Within rVV10+SOC, O (P4_12_12) is found to have a computed E_gap of 0.95 eV.
C4Cl3CoO4Si (R3) (-0.75% uniaxial strain along [11-20]) was studied in HSE06+D3, where its computed E_gap equals 5.43 eV.
Pb4PSbBr2 (P2/m) was studied in HSE12s, where its computed E_gap equals 0.00 eV.
RbLuBeSe3 (Cmcm) was studied in HSE06, where its computed E_gap equals 2.96 eV.